First-principles data

Ba2LaWO6 (No. 12) was studied in r²SCAN+U, where its ΔE_hull equals 29 meV/atom and its theoretical density equals 7.17 g/cm^3.

RbY2AgS4 (Cmcm) was studied in r²SCAN+rVV10, where its ΔE_hull equals 22 meV/atom, its cohesive energy per atom equals 4.98 eV atom⁻¹ and its theoretical density equals 4.27 g/cm^3.

Within r²SCAN+rVV10, NdBrCl2 (No. 11) (remark: 4f levels left out) is found to have a ΔE_hull of 0.0 meV/atom and a theoretical density of 4.63 g/cm^3.

KNa5I6 (No. 12) was studied in r²SCAN+rVV10, where its ΔE_hull equals 9 meV/atom, its cohesive energy per atom equals 2.78 eV atom⁻¹, its theoretical density equals 3.68 g/cm^3 and its ΔHf (incl. SOC) equals -1.485 eV atom⁻¹.